Computed values

1. Cu2AsCl6 [C2/c]: r²SCAN+U+rVV10 spin polarisation of the current -100 %
2. K3Cr3TaSe8 [R-3m]: r²SCAN+rVV10 spin polarisation of the current 100 %
3. K4Ag3F10 [I4/mmm]: DFT (r2SCAN) spin polarisation of the current -16 %
4. La2Ti3VO10 [C222]: r²SCAN+U spin polarisation of the current 99 %
5. K4InNp3Se8 [R-3m]: r²SCAN+rVV10 spin polarisation of the current -5 %
6. Ruddlesden-Popper Sr2IrO4: DFT (r2SCAN) spin polarisation of the current -99 %